Calculated properties

We ran DFT (PBEsol) on Ta3Nb3B8 in P-1 and found that its unit cell volume is 143.4 Å³ and its number of atoms in the cell is 14.

When defect chalcopyrite CdIn$_2$Te$_4$ is calculated with RPBE, the unit cell volume is 557.6 Å³ and the number of atoms in the cell is 14.

When Sr2GaTaO6 in Fm-3m is calculated with PET-OMat-S (machine-learned potential), the unit cell volume (40 atoms) is 508.8 Å³.

We ran DFT (PBEsol) on BaPt3B in P4mm and found that its unit cell volume is 85.00 Å³ and its number of formula units Z is 1.

When intermetallic MgAg$_6$Ga$_4$ in P-6m2, #187 is calculated with r2SCAN meta-GGA, the unit cell volume (Z = 1) is 193.6 Å³.

We ran r2SCANh+SOC on Ag3TaS3Se in R3m and found that its unit cell volume (hexagonal axes, 24 atoms) is 691.1 Å³.

When LiSc(SeO$_4$)$_2$ in I-4, #82 is calculated with r2SCAN meta-GGA, the unit cell volume (Z = 2) is 254.9 Å³.

We ran r2SCAN meta-GGA on W2RuC in P63/mmc and found that its unit cell volume (Z = 2) is 103.3 Å³.

When Mg6AgGa2 in P-62m is calculated with r2SCAN meta-GGA, the unit cell volume is 176.9 Å³ and the number of formula units Z is 1.

We ran MACE-MPA-0 (machine-learned potential) on CuAl2-type Ta2Ni in I4/mcm and found that its unit cell volume is 188.9 Å³ and its number of formula units Z is 4.

We ran DFT (PBE) on RbCaBi in P4/nmm and found that its unit cell volume (6 atoms) is 262.9 Å³ and its volume per atom is 43.82 Å³.

When CdMgSSe in Pmm2, #25 is calculated with PET-OMat-S (machine-learned potential), the unit cell volume (4 atoms) is 105.6 Å³.